First-principles data

Crystal & Symmetry & Theory & Result \\
\hline
Ba₃MgTaNbO₉ & P3m1 & r2SCAN & cell volume 205.7 Å³; number of formula units Z 1 \\
CdI2-type VCl2 & P-3m1 & vdW-DF2 & volume of the conventional unit cell (3 atoms) 69.06 Å³; volume per atom 23.02 Å³ \\
BeAlH₅ & P2₁ & HSE06 & cell volume 123.2 Å³; number of atoms in the cell 14; volume per atom 8.800 Å³ \\
Cd₃Hg₂S₄Te & Imm2 & PET-MAD-S 1.6 (machine-learned potential) & unit cell volume 548.0 Å³; number of atoms in the cell 20 \\